PBEsol run on hexagonal-diamond Ge(112̄0) (P6₃/mmc), 10.0-Å-thick slab passivated with hydrogen finished: E_surf with the bulk solid and H₂ molecules as reference states = 0.370 J m-2